Simulation summary

RuPt (R-3m) / PET-OMat-S (machine-learned potential) / mean atomic volume 14.6 Å³/atom
Rh2Cd5 (No. 55) / r2SCAN (remark: metallic, and in good metals electrons carry most of the heat) / bulk/shear modulus ratio 2.98 / speed of sound (longitudinal) 3.96 km s⁻¹ / speed of sound (transverse waves) 1.91 km s⁻¹ / v_m 2.14 km s⁻¹ / Debye temperature T_D 240 K / κ_L,min 0.61 W/m·K
In2O3-SnO2-ZnO glass (molar ratio 63.3:13:23.7) / r2SCAN+rVV10 (remark: a learned potential made the glass; this method failed its lab check; its conductivities tend to be low) / κ_AF(600 K) 0.922 W/m·K
ZnCrSiO5 (No. 2) / r2SCAN+U / Curie point 50 K / mean-field estimate of the ordering temperature 139 K / T_CW 139 K / spin-wave bandwidth 69 meV / spin wave stiffness D 32 meV Å² / exchange stiffness A 0.30 pJ/m
C3H3AgN2O3S (P21/c) / r2SCAN+rVV10 shifted to the HSE06 gap / E_onset (direct absorption, α = 1/μm) 5.28 eV / calculated energy difference ΔE (absorption onset minus band gap) 0.34 eV / coefficient of direct absorption for 589 nm light 0.00 per μm / ideal solar cell efficiency for a 0.5 μm thick absorber with direct absorption only 0.0 %
SmPtSn (Pnma), (001) surface, ending in Sm over PtSn / r2SCAN / isotropic surface stress f (tensile positive) 2.0 N/m
Y3PdPt2In3 (No. 189) / r2SCAN / electric field gradient V_zz at In -5.30 ×10²¹ V/m² / indium electric field gradient (EFG) asymmetry parameter 0.51 / absolute value of eQV_zz/h at the indium nucleus 99.0 MHz / maximum indium nuclear quadrupole resonance (NQR) frequency 16.1 MHz
TlLa2NbMo2O12 (No. 2) / r2SCAN / net spin moment 0.00 Bohr magnetons per atom